Compound; Space group; Method; Result
tetragonal lutetium tantalum niobium oxide (Lu2TaNbO8); No. 119; MACE-MPA-0 (machine-learned potential); "volume of the conventional unit cell 344.8 Å³; number of formula units Z 2; volume per atom 14.37 Å³"
hexagonal intermetallic Mn3Ga; No. 194; LDA; "volume of the conventional unit cell 87.75 Å³; number of atoms in the cell 8; volume per atom 10.97 Å³"